First-principles data

Q: What does r2SCAN+rVV10 give for CrPS3 (Pnma)?
A: The shear modulus G is 19.7 GPa, the tensile modulus is 48.2 GPa, the Poisson's ratio (μ) is 0.22, the crystal density is 3.05 g/cm³, the inverse volume compressibility is 22.7 GPa and the universal anisotropy factor A_U is 2.6.

Task: estimate the r²SCAN result for LaAu2AlSi (#129).
Answer: shear modulus G 51.5 GPa, tensile modulus 134 GPa, Poisson's ratio (μ) 0.30, crystal density 9.69 g/cm³, inverse volume compressibility 112 GPa and universal anisotropy factor A_U 0.57

Task: estimate the r²SCAN result for Mg5In2Sn2 (#12).
Answer: shear modulus G 19.9 GPa, tensile modulus 52.0 GPa, Poisson's ratio (μ) 0.31, crystal density 4.51 g/cm³, inverse volume compressibility 45.6 GPa and universal anisotropy factor A_U 0.38

Q: What does r²SCAN give for hexagonal antiperovskite Ba3BiN?
A: The shear modulus G is 14 GPa and the tensile modulus is 36 GPa.

Task: estimate the r²SCAN result for Ba2Ru4Ge3As (#38).
Answer: shear modulus G 48.5 GPa, tensile modulus 118 GPa, Poisson's ratio (μ) 0.21, crystal density 7.61 g/cm³, inverse volume compressibility 60.6 GPa and universal anisotropy factor A_U 0.98

Q: What does DFT-LDA give for Hf3Ni2Si3 (#63)?
A: The shear modulus G is 104 GPa and the tensile modulus is 263 GPa.

Q: What does r²SCAN give for GdCo12B6 (R-3m)?
A: The shear modulus G is 120 GPa, the tensile modulus is 303 GPa, the Poisson's ratio (μ) is 0.27, the crystal density is 8.29 g/cm³, the inverse volume compressibility is 217 GPa and the universal anisotropy factor A_U is 0.20.

Q: What does r²SCAN give for SrZn (Cmcm)?
A: The shear modulus G is 9.8 GPa, the tensile modulus is 26.2 GPa, the Poisson's ratio (μ) is 0.34, the crystal density is 4.06 g/cm³, the inverse volume compressibility is 25.8 GPa and the universal anisotropy factor A_U is 1.3.

Task: estimate the r2SCAN+U result for Ba5Co5O14 (#5).
Answer: shear modulus G 54.6 GPa, tensile modulus 140 GPa, Poisson's ratio (μ) 0.28, crystal density 6.06 g/cm³, inverse volume compressibility 107 GPa and universal anisotropy factor A_U 0.34

Q: What does r²SCAN give for Mg6CuAg2In2Al (P4/mmm)?
A: The shear modulus G is 24 GPa and the tensile modulus is 64 GPa.

Q: What does r²SCAN give for Sr3In (#123)?
A: The shear modulus G is 11.8 GPa, the tensile modulus is 29.1 GPa, the Poisson's ratio (μ) is 0.23, the crystal density is 3.50 g/cm³, the inverse volume compressibility is 18.0 GPa and the universal anisotropy factor A_U is 0.51.

Q: What does r²SCAN give for Y4PtGa3 (#44)?
A: The shear modulus G is 40.9 GPa, the tensile modulus is 105 GPa, the Poisson's ratio (μ) is 0.28, the crystal density is 6.73 g/cm³, the inverse volume compressibility is 79.5 GPa and the universal anisotropy factor A_U is 0.64.

Task: estimate the r²SCAN result for Sr2Ga5Ge3 (#115).
Answer: shear modulus G 22.3 GPa, tensile modulus 59.1 GPa, Poisson's ratio (μ) 0.33, crystal density 5.66 g/cm³, inverse volume compressibility 56.6 GPa and universal anisotropy factor A_U 2.6

Q: What does r2SCAN+rVV10 give for MgAl6As4Se4 (#216)?
A: The shear modulus G is 32 GPa and the tensile modulus is 81 GPa.

Q: What does r²SCAN give for MgMoO4 (P-1)?
A: The shear modulus G is 46 GPa and the tensile modulus is 123 GPa.

Task: estimate the r²SCAN result for La3Tl (#221).
Answer: shear modulus G 22.1 GPa, tensile modulus 55.1 GPa, Poisson's ratio (μ) 0.25, crystal density 7.88 g/cm³, inverse volume compressibility 36.5 GPa and universal anisotropy factor A_U 0.14

Q: What does r²SCAN give for Y2Pd2Ga3 (#12)?
A: The shear modulus G is 43.2 GPa, the tensile modulus is 114 GPa, the Poisson's ratio (μ) is 0.32, the crystal density is 7.52 g/cm³, the inverse volume compressibility is 103 GPa and the universal anisotropy factor A_U is 0.47.

Q: What does GGA-PBEsol give for Cr8IrC7 (#187)?
A: The shear modulus G is 252 GPa and the tensile modulus is 613 GPa.

Task: estimate the r²SCAN result for Sr2Pt2Al3 (#12).
Answer: shear modulus G 40.8 GPa, tensile modulus 104 GPa, Poisson's ratio (μ) 0.27, crystal density 6.90 g/cm³, inverse volume compressibility 72.8 GPa and universal anisotropy factor A_U 1.3

Q: What does r²SCAN give for YSc3Pt4 (#123)?
A: The shear modulus G is 37.5 GPa, the tensile modulus is 103 GPa, the Poisson's ratio (μ) is 0.38, the crystal density is 11.2 g/cm³, the inverse volume compressibility is 142 GPa and the universal anisotropy factor A_U is 0.06.

Task: estimate the r²SCAN result for Ti2MoP2 (#127).
Answer: shear modulus G 107 GPa, tensile modulus 268 GPa, Poisson's ratio (μ) 0.25, crystal density 5.97 g/cm³, inverse volume compressibility 180 GPa and universal anisotropy factor A_U 0.09

Task: estimate the r²SCAN result for Ba2SrGa (#123).
Answer: shear modulus G 10.2 GPa, tensile modulus 25.0 GPa, Poisson's ratio (μ) 0.23, crystal density 3.81 g/cm³, inverse volume compressibility 14.9 GPa and universal anisotropy factor A_U 0.28

Q: What does r2SCAN+rVV10 give for HgCdSe2 (R3m)?
A: The shear modulus G is 13.4 GPa, the tensile modulus is 37.0 GPa, the Poisson's ratio (μ) is 0.38, the crystal density is 6.81 g/cm³, the inverse volume compressibility is 53.6 GPa and the universal anisotropy factor A_U is 1.5.

Task: estimate the r²SCAN result for LaCu4Al6 (#187).
Answer: shear modulus G 65.7 GPa, tensile modulus 164 GPa, Poisson's ratio (μ) 0.25, crystal density 5.30 g/cm³, inverse volume compressibility 107 GPa and universal anisotropy factor A_U 0.15